DFT results

hcp technetium was studied in HSEsol, where its conventional cell volume equals 27.36 Å³ and its number of atoms in the cell equals 2. Within DFT-HSE06, Na2C2O5 in Amm2 is found to have a unit cell volume (18 atoms) of 220.3 Å³ and a volume per atom of 12.24 Å³. Within DFT (LDA), CdZnSiGeAs4 in I-4 is found to have a conventional cell volume of 366.7 Å³ and a number of formula units Z of 2. Within DFT-r2SCAN, ScZrIn in P63/mmc is found to have a conventional cell volume (Z = 2) of 136.3 Å³. Within DFT-r2SCAN, SrNbNO2 in P4mm is found to have a volume of the unit cell (Z = 1) of 69.96 Å³. Within DFT-PBEsol, YGe2NbO8 in I-4 is found to have a conventional cell volume of 252.8 Å³ and a number of formula units Z of 2. Within PET-OMat-S (machine-learned potential), Ba3Fe2PbO9 in P-3m1 is found to have a volume of the conventional unit cell of 212.1 Å³ and a number of atoms in the cell of 15. NiCu3Al8 in C2 was studied in DFT-PBE, where its volume of the unit cell equals 352.2 Å³, its number of atoms in the cell equals 24 and its volume per atom equals 14.68 Å³. Within MS1, Mg2STe in I-42d is found to have a unit cell volume of 446.6 Å³ and a number of formula units Z of 4. GeRe2O6 in P-31m was studied in r²SCANh, where its volume of the unit cell equals 87.48 Å³, its number of formula units Z equals 1 and its volume per atom equals 9.720 Å³. Within DFT-r2SCAN, ordered Ta0.5Nb0.5Ru in I4/mmm is found to have a cell volume V of 126.0 Å³ and a number of atoms in the cell of 8. Within HSE06+D3(BJ), CaCdAsCl in R-3m is found to have a unit-cell volume (hexagonal axes) of 571.0 Å³ and a number of formula units Z of 6. Sc2In3GaN6 in C2/m was studied in PET-OMAD-S (machine-learned potential), where its unit cell volume equals 279.3 Å³ and its number of formula units Z equals 2. Ra2PO2N2H in Pnma was studied in r²SCAN+rVV10, where its unit-cell volume (Z = 4) equals 489.9 Å³. cesium calcium bromide (CsCaBr3) in P4/mbm was studied in DFT-PBEsol, where its volume of the conventional unit cell (Z = 2) equals 356.0 Å³ and its volume per atom equals 35.60 Å³. Hf3ZrSe8 in Amm2 was studied in DFT-PBEsol, where its unit-cell volume equals 551.7 Å³, its number of formula units Z equals 2 and its volume per atom equals 22.99 Å³. Within DFT-r2SCAN, Pd6PtZn in P4/mmm is found to have a volume of the conventional unit cell of 118.2 Å³ and a number of atoms in the cell of 8. Within DFT (LDA), copper gallium diselenide (CuGaSe2) in P63/mmc is found to have a unit cell volume of 175.7 Å³ and a number of formula units Z of 2. Sc2MoO5 in C2/m was studied in DFT-HSE06, where its cell volume V (Z = 4) equals 364.8 Å³. Within DFT-r2SCAN, KInO2 in R-3m is found to have a volume of the conventional unit cell (hexagonal axes) of 173.8 Å³ and a number of formula units Z of 3. Ti2Mo2GeC3 in P63/mmc was studied in DFT-r2SCAN, where its conventional cell volume (Z = 2) equals 185.1 Å³. Within DFT-r2SCAN, CoPtP in Pmn21 is found to have a unit cell volume of 77.76 Å³ and a number of formula units Z of 2. EuTm2O4 in Pnma was studied in DFT-r2SCAN, where its cell volume (Z = 4) equals 387.0 Å³ and its volume per atom equals 13.82 Å³. RbKAs2F8 in C2 was studied in PET-MAD-S 1.6 (machine-learned potential), where its cell volume V equals 426.6 Å³ and its number of formula units Z equals 2. Ge6Si6TeS23 in P1 was studied in r²SCANh, where its cell volume equals 853.9 Å³ and its number of formula units Z equals 1. Pt2Hf3O10 in C2/m was studied in r²SCAN0, where its cell volume V equals 361.8 Å³, its number of formula units Z equals 2 and its volume per atom equals 12.06 Å³. CuPt-ordered Ga0.5Al0.5As in R3m was studied in PET-MAD-S 1.6 (machine-learned potential), where its unit cell volume (hexagonal axes) equals 274.4 Å³, its number of atoms in the cell equals 12 and its volume per atom equals 22.87 Å³. barium cadmium tantalate (Ba3CdTa2O9) in P-3m1 was studied in DFT-PBE, where its conventional cell volume equals 225.6 Å³ and its number of atoms in the cell equals 15. HfV2B6 in P6/mmm was studied in HSE12, where its unit cell volume equals 75.43 Å³ and its number of formula units Z equals 1. Within PET-OMat-S (machine-learned potential), hexagonal close-packed nickel is found to have a conventional cell volume of 21.63 Å³ and a number of atoms in the cell of 2. rock salt tantalum carbide in Fm-3m was studied in DFT (LDA), where its volume of the unit cell (8 atoms) equals 86.00 Å³. half-Heusler TaIrGe was studied in DFT-PBEsol, where its cell volume V equals 211.9 Å³ and its number of formula units Z equals 4.